* Zr2AuGa (space group Pmmm): OFR2 unit cell volume (Z = 1) 74.79 Å³
* Sc3FeSn (space group Pm-3m): PET-OMat-S (machine-learned potential) unit cell volume 110.1 Å³, number of formula units Z 1, volume per atom 22.02 Å³
* Mg4Al3GaS10 (space group Cm): MACE-MPA-0+D3(BJ) (machine-learned potential) unit cell volume 706.9 Å³, number of formula units Z 2
* Na4LiI5 (space group Immm): r2SCAN+rVV10 unit cell volume 630.8 Å³, number of formula units Z 2, volume per atom 31.54 Å³